CoAg intermetallic (space group No. 166)
functional: MACE-MPA-0 (machine-learned potential)
unit cell volume (hexagonal axes, 6 atoms): 87.85 Å³

barium tantalum oxide Ba6Ta5O18 (space group No. 166)
functional: r2SCAN meta-GGA
unit cell volume (hexagonal axes): 1241 Å³
number of atoms in the cell: 87

potassium hydroxide (space group No. 160)
functional: SevenNet-l3i5 (machine-learned potential)
unit cell volume (hexagonal axes, 9 atoms): 142.0 Å³

titanium platinum aluminum germanide Ti4Pt4AlGe3 (space group No. 215)
functional: r2SCAN meta-GGA
unit cell volume (Z = 1): 211.7 Å³

ordered In0.5Ga0.5N (space group No. 33)
functional: DFT (PBEsol)
unit cell volume: 212.6 Å³
number of atoms in the cell: 16

ordered Ba0.5Sr0.5Ru2P2 (space group No. 65)
functional: r2SCAN meta-GGA
unit cell volume: 385.2 Å³
number of atoms in the cell: 20

cesium thallium aluminum oxide CsTlAl2O4 (space group No. 5)
functional: r2SCAN meta-GGA
unit cell volume (Z = 4): 530.6 Å³

ordered Mg0.25Cd0.25Zn0.5O (space group No. 156)
functional: DFT (PBEsol)
unit cell volume (8 atoms): 102.5 Å³

InTeS2 (space group No. 166)
functional: r2SCAN+rVV10
unit cell volume (hexagonal axes): 301.9 Å³
number of atoms in the cell: 12

sodium arsenide NaAs (space group No. 19)
functional: r2SCAN meta-GGA
unit cell volume (16 atoms): 385.6 Å³

TiWAl10 intermetallic (space group No. 149)
functional: DFT (PBE)
unit cell volume (12 atoms): 190.1 Å³

Sc4CN (space group No. 12)
functional: r2SCAN+D3(BJ)
unit cell volume: 197.4 Å³
number of formula units Z: 2
volume per atom: 16.45 Å³